Calculated properties

Q: What does DFT (r2SCAN) give for Ag$_2$NiPt$_3$ (P$\bar{3}$m1)?
A: The shear modulus μ is 61.5 GPa, the E is 166 GPa, the Poisson coefficient is 0.35, the density is 15.7 g/cc, the K is 187 GPa and the universal anisotropy index A^U is 1.3.